First-principles data

## Ti₂Nb₂W₂Zn (I4mm)
LDA results
energy of formation: -0.10 eV/atom

## Ca₂MnGe₂ (C2/m)
r2SCAN results
energy of formation: -0.62 eV/atom

## CuBe2GaSe4 (I-42m)
r2SCAN results
energy of formation: -0.73 eV/atom

## Sc4CoCu2 (Cmmm)
r2SCAN results
energy of formation: -0.17 eV/atom

## CsAlPo₂ (C2/c)
r²SCAN+rVV10 results
energy of formation: -0.76 eV/atom

## Ca₂IrPtAl₄ (Amm2)
r2SCAN results
energy of formation: -0.85 eV/atom

## rock-salt calcium sulphide (Fm3̄m)
PBE+D3 results
energy of formation: -2.29 eV/atom
experimental value: formation enthalpy -461 kJ/mol, or -2.39 eV/atom (NaCl type (B1), 298 K)

## LaRhZn₂ (Pmmn)
r2SCAN results
energy of formation: -0.54 eV/atom

## Cu4PdS4 (I-42m)
r2SCAN results
energy of formation: -0.21 eV/atom

## Hf3Pd2Zn4 (C2/m)
r2SCAN results
energy of formation: -0.44 eV/atom

## Sc₄Pt₃ (R3̄)
r2SCAN results
energy of formation: -1.14 eV/atom

## Ba₃CaS₄ (Cmmm)
r²SCAN+D3(BJ)+SOC results
energy of formation: -2.48 eV/atom

## RhCu₃ (Pm3̄m)
r2SCAN results
energy of formation: 0.04 eV/atom

## CsMgInS₃ (Cmcm)
vdW-DF3-opt2 results
energy of formation: -1.13 eV/atom

## Zn₄Sb₃Te (I4̄2m)
r²SCAN+rVV10 results
energy of formation: -0.02 eV/atom

## CoNiInSb (Pmn2₁)
PBEsol results
energy of formation: -0.10 eV/atom

## K₂ZnSn₂Se₆ (P4/ncc)
SCAN results
energy of formation: -0.81 eV/atom

## SrTa2Sb2O9 (Fmm2)
PBEsol results
energy of formation: -2.44 eV/atom

## LuYTl₂Te₃S (Pm)
PET-MAD-S 1.6 (machine-learned potential) results
energy of formation: -1.36 eV/atom

## Sc₅Ni₂Sb (I4/mcm)
PBEsol results
energy of formation: -0.57 eV/atom

## Ba₂Cu₂ZrSe₅ (C2/m)
HSE06 results
energy of formation: -1.51 eV/atom

## NbSnSb (Fmmm)
r2SCAN results
energy of formation: -0.20 eV/atom

## CaGa2S4 (I4/m)
HSE06 results
remark: doubtful: it includes the strain energy of another functional's geometry
energy of formation: -1.19 eV/atom

## Cr₂Si (Immm)
r2SCAN results
energy of formation: -0.09 eV/atom

## TiPt₂Se₅Te (Cm)
r²SCAN+rVV10 results
energy of formation: -0.64 eV/atom

## YPt₁₀Bi (Pmmm)
r2SCAN results
energy of formation: -0.37 eV/atom

## YHfIr₂ (P4/mmm)
MS1 results
energy of formation: -0.86 eV/atom

## Hf₆NiGaSb (P6̄)
r2SCAN results
energy of formation: -0.49 eV/atom

## La₄MgIn (C2/m)
r2SCAN results
energy of formation: -0.26 eV/atom

## YWP₃ (Cmcm)
r2SCAN results
energy of formation: -0.44 eV/atom

## Fr₈HfZrTe₈ (Amm2)
HSE06 results
energy of formation: -1.15 eV/atom

## CaAgTeBr (R3̄m)
r²SCAN+rVV10 results
energy of formation: -1.34 eV/atom